DFT results

At the DFT (r2SCAN) level, hexagonal Ba₃(BO₃)As (No. 194) shows a cell volume V of 369.0 Å³ and a number of formula units Z of 2.
According to PET-OMat-S (machine-learned potential), spinel cadmium cobaltite has a cell volume V (56 atoms) of 601.3 Å³ and a volume per atom of 10.74 Å³.
According to HISS, orthorhombic Si₂CN₄ (No. 41) has a cell volume V (28 atoms) of 365.4 Å³.
According to r2SCAN+U, monoclinic nickel gold fluoride (Ni₂AuF₆) (No. 12) has a cell volume V of 231.8 Å³ and a number of formula units Z of 2.
At the PET-MAD-S 1.6 (machine-learned potential) level, trigonal Pb₅C₃Ge₂ (No. 156) shows a cell volume V (Z = 1) of 238.7 Å³.
At the rev-vdW-DF2 level, monoclinic tantalum tin sulfide (Ta₂SnS₆) (No. 12) shows a cell volume V of 368.3 Å³ and a number of atoms in the cell of 18.
At the r2SCAN+D3(BJ) level, rhombohedral HgSnAsSb (No. 160) shows a cell volume V (hexagonal axes) of 375.1 Å³ and a number of atoms in the cell of 12.
At the PET-OMat-S (machine-learned potential) level, monoclinic GaB₄P₅ (No. 8) shows a cell volume V (20 atoms) of 265.0 Å³.